Simulation summary

F2HfO3Te (#2); r²SCAN+rVV10; net moment: 0.00 μB/formula unit
Ba4Bi4CuIn (#6); r²SCAN; net moment: 0.00 μB/formula unit
GdTiN2 (R-3m); r²SCAN; net moment: 6.90 μB/formula unit
Au3Ni3Pd2 (#21); r²SCAN+rVV10 (remark: another spin order may be lower); net moment: 2.87 μB/formula unit
Cr2KTe4 (#11); r²SCAN+rVV10 (remark: the magnetic order is undecided); net moment: 5.57 μB/formula unit
HoNaO6Ti2 (#26); r²SCAN (remark: 4f moments left out); net moment: 0.00 μB/formula unit
H2LiO4V (#4); r²SCAN+D4; net moment: 0.00 μB/formula unit
GdPt2 (#227); r²SCANh; net moment: 7.15 μB/formula unit
Cs2Li4O6Re (#164); HSE06 (remark: another spin order may be lower); net moment: 1.00 μB/formula unit
KTa3Te3 (#176); r²SCAN+rVV10; net moment: 0.00 μB/formula unit
F3HgLu (#221); HSE06; net moment: 0.00 μB/formula unit
Ni4Cu3Al7 (P3m1); PBEsol (remark: another spin order may be lower); net moment: 1.35 μB/formula unit
O12Sn5Sr3 (#230); r²SCAN; net moment: 0.00 μB/formula unit
EuMo2NaO8 (#164); r²SCAN (remark: the magnetic order is undecided); net moment: 6.0 μB/formula unit
AuBi3Ni (#11); PBEsol; net moment: 0.00 μB/formula unit
TiCoH3 (Cmcm); r²SCAN; net moment: 0.00 μB/formula unit
Fe4GeNb9 (#140); PBE (remark: another spin order may be lower); net moment: 4.94 μB/formula unit
Ir3Na2O8 (#12); r²SCAN; net moment: 0.00 μB/formula unit
Dy14MgZrSe6S18 (C2); r²SCAN (remark: 4f moments left out); net moment: 0.00 μB/formula unit
Br8ORu2 (#12); r²SCAN+rVV10; net moment: 0.00 μB/formula unit
Al4FeRu3 (#139); r²SCAN; net moment: 0.00 μB/formula unit
Cr3CoNi12 (P4/mmm); r²SCAN; net moment: 13.75 μB/formula unit
CrVMoN3 (P3m1); SOGGA11 (remark: doubtful; another spin order may be lower); net moment: 1.36 μB/formula unit
CsO2PS (#14); r²SCAN+rVV10; net moment: 0.00 μB/formula unit
CsOs2O6 (Fd-3m); HSE06+D3; net moment: 0.30 μB/formula unit
VRuPt2 (P4/mmm); r²SCAN+rVV10 (remark: doubtful); net moment: 0.47 μB/formula unit
CaH2O2 (#186); PBE; net moment: 0.00 μB/formula unit
BiLi5S4 (#13); r²SCAN+rVV10; net moment: 0.00 μB/formula unit
Mn3CdN (Pm-3m); r²SCAN (remark: the magnetic order is undecided); net moment: 10.46 μB/formula unit
H2NiO2 (#164); r²SCAN+U+rVV10; net moment: 0.00 μB/formula unit
Cu2MnPt (#139); BLYP; net moment: 4.07 μB/formula unit
BrIrLa (#164); r²SCAN; net moment: 0.00 μB/formula unit